First-principles data

Cu2Al2Te3S (C2) (at 600 K) was studied in r2SCAN+rVV10, where its phonon frequency below which 50% of the heat is carried equals 33 cm⁻¹ and its phonon frequency below which 90% of the heat is carried equals 64 cm⁻¹.
the magnesium vanadium oxide Mg4VO5 (I4/m) (at 300 K) was studied in r2SCAN+U, where its phonon frequency below which 50% of the heat is carried equals 134 cm⁻¹ and its phonon frequency below which 90% of the heat is carried equals 322 cm⁻¹.
the potassium copper oxide KCuO (I4/mmm) (at 300 K) was studied in r2SCAN, where its phonon frequency below which 50% of the heat is carried equals 45 cm⁻¹ and its phonon frequency below which 90% of the heat is carried equals 108 cm⁻¹.
TiAl3-type VPt3 (at 300 K) was studied in r2SCAN, where its phonon frequency below which 50% of the heat is carried equals 72 cm⁻¹ and its phonon frequency below which 90% of the heat is carried equals 153 cm⁻¹.
Within r2SCAN, PbCuP2O7 (P2_1/c) (at 300 K) is found to have a phonon frequency below which 50% of the heat is carried of 37 cm⁻¹ and a phonon frequency below which 90% of the heat is carried of 249 cm⁻¹.
Within r2SCAN+U, the nickel gallium aluminum oxide NiGaAlO4 (Imma) (at 600 K) is found to have a phonon frequency below which 50% of the heat is carried of 94 cm⁻¹ and a phonon frequency below which 90% of the heat is carried of 259 cm⁻¹.
Within r2SCAN, the silver tin fluoride AgSnF6 (P-1) (at 300 K) is found to have a phonon frequency below which 50% of the heat is carried of 43 cm⁻¹ and a phonon frequency below which 90% of the heat is carried of 199 cm⁻¹.
YBi2O4Cl (P4/mmm) (at 600 K) was studied in r2SCAN, where its phonon frequency below which 50% of the heat is carried equals 66 cm⁻¹ and its phonon frequency below which 90% of the heat is carried equals 327 cm⁻¹.
Within r2SCAN+U, Sr2Ni(BO3)2 (C2/m) (at 300 K) is found to have a phonon frequency below which 50% of the heat is carried of 70 cm⁻¹ and a phonon frequency below which 90% of the heat is carried of 221 cm⁻¹.
Sr4TeSe3 (P2/c) (at 600 K) was studied in r2SCAN+rVV10, where its phonon frequency below which 50% of the heat is carried equals 51 cm⁻¹ and its phonon frequency below which 90% of the heat is carried equals 94 cm⁻¹.
the calcium copper zinc phosphide Ca2CuZn2P3 (P6_3/mmc) (at 300 K) was studied in r2SCAN, where its phonon frequency below which 50% of the heat is carried equals 66 cm⁻¹ and its phonon frequency below which 90% of the heat is carried equals 127 cm⁻¹.
the rubidium gold oxide RbAuO2 (Cmcm) (at 600 K) was studied in r2SCAN, where its phonon frequency below which 50% of the heat is carried equals 127 cm⁻¹ and its phonon frequency below which 90% of the heat is carried equals 249 cm⁻¹.